Calculated properties

At the r²SCAN level, VNiAs [Pnma] (+3% uniaxial strain along [100], other dimensions held) shows a mean distance to the nearest neighbour of 2.370 Å, a shortest distance from As to its first shell of neighbours of 2.287 Å and a longest distance from As to its first shell of neighbours of 2.670 Å. According to SG4, Ag2S3SnTeZn [Cm, No. 8] has a volume of 24.0 Å³ per atom. According to r²SCAN, Zn(AsF6)F [Imma] has an electronic permittivity of 1.99, an ionic permittivity of 3.82, a refractive index of 1.41, a birefringence of 0.035, a reflectance below the gap of 0.029 and an electronic polarisability of 7.51 Å³ per formula unit. According to PET-MAD-S 1.6 (machine-learned potential), the titanium tantalum silicide TiTa2Si2 [P4/mbm, No. 127] has a shear modulus (Hill average) of 127.6 GPa, a Young's modulus (Hill average) of 305.8 GPa, an elastic constant C11 of 337.8 GPa, an elastic constant C12 of 82.78 GPa, an elastic constant C13 of 86.69 GPa and an elastic constant C33 of 335.1 GPa. According to r2SCAN+rVV10, Ba3SSe2 [Immm, No. 71] has an electron effective mass of 0.43 electron masses. At the r²SCAN level, the zirconium titanium carbide ZrTiC [C2/m, No. 12] shows a shear modulus of 68 GPa and a Young's modulus of 173 GPa. According to HSE, the Mo-Zn compound MoZn6 [Fm-3m, No. 225] has a calculated band gap of 0.00 eV. At the GGA-PBEsol level, H2Sr2Te [I4/mmm, No. 139] shows an elastic constant C13 of 23.24 GPa, an elastic constant C33 of 53.56 GPa, an elastic constant C44 of 22.58 GPa, a Poisson's ratio (Hill average) of 0.246, a longitudinal speed of sound in a polycrystal of 3.906 km/s and a transverse speed of sound in a polycrystal of 2.267 km/s. According to GGA-PBEsol, Sc3Te4 [Cmmm] has a density of states within about 0.4 eV of the Fermi level of 0.377 states/eV per atom. According to GGA-PBEsol, the Hf-Pt-Zn compound HfPtZn2 [Fm-3m, No. 225] (remark: without LO-TO splitting) has a highest zone-center phonon of 212 cm⁻¹. At the r²SCAN level, the Ca-Au-Ga compound Ca3Au2Ga7 [R-3m, No. 166] shows an absorption of a small sphere in water (400 to 700 nm) of 16 μm²/μm³ and an absorption of a small sphere in water (700 to 1350 nm) of 3.8 μm²/μm³. At the r²SCAN level, the Mg-Hf-Zn compound Mg14HfZn [P-6m2, No. 187] shows a colour CIELAB (L*) of 91, a colour CIELAB (a*) of 1, a colour CIELAB (b*) of 0.00 and a colour CIELAB (C*) of 1.